{"formula": "SrPaMoO6", "sg": "P-31c, trigonal", "xc": "r2SCAN", "cell volume [Å³]": 278.5, "number of atoms in the cell": 18}